Computed values

At the r²SCAN+rVV10 level, BiGaO3 (Cm) shows a unit cell volume of 128.3 Å³, a number of atoms in the cell of 10 and a volume per atom of 12.83 Å³.
At the HSE06 level, CrPt2 (Immm) (remark: not the ground state; doubtful) shows a unit cell volume (6 atoms) of 82.73 Å³ and a volume per atom of 13.79 Å³.